Calculated properties

## Ca5Ir3O12 (space group P-62m)
r²SCAN results
r.m.s. amplitude of thermal vibration of Ca along the c-axis at T = 298 K: 0.069 Å
square root of the mean-square displacement (MSD) of Ca along an axis normal to c at 298 K: 0.080 Å
r.m.s. amplitude of thermal vibration of Ir along the c-axis at T = 298 K: 0.049 Å
square root of the mean-square displacement (MSD) of Ir along an axis normal to c at 298 K: 0.057 Å
r.m.s. amplitude of thermal vibration of O along the c-axis at T = 298 K: 0.071 Å
square root of the mean-square displacement (MSD) of O along an axis normal to c at 298 K: 0.077 Å

## Mn2TiTe6 (space group C2/m), temperature: 300 K
r2SCAN+rVV10 results
remark: metallic, and in good metals electrons carry most of the heat; the lattice part leaves out scattering by electrons, so may be too high
lattice thermal conductivity along the a axis within a single 100 nm grain: 1.2 W/m-K
intragrain lattice thermal conductivity along b for a grain size of 100 nm: 3.6 W/m-K
phonon thermal conductivity in the c direction inside one 100 nm grain: 0.98 W/m-K

## WTe2/MoSe2 heterobilayer
r2SCAN+rVV10 with HSE06 band edges results
remark: this method failed a lab check: barrier for holes
valence band step from WTe2 to MoSe2: -0.826 eV

## orthorhombic germanium disulfide (space group Fdd2), temperature: 600 K
r2SCAN+rVV10 results
κ_lat: 0.55 W/m-K
isotopically pure lattice thermal conductivity: 0.55 W/m-K
κL at 100 nm grain size: 0.52 W/m-K
thermal diffusivity of the lattice: 0.35 mm²/s
isochoric heat capacity per unit volume: 1.58 MJ/(m³ K)
heat-capacity-weighted mean anharmonic linewidth relative to frequency (%): 6.4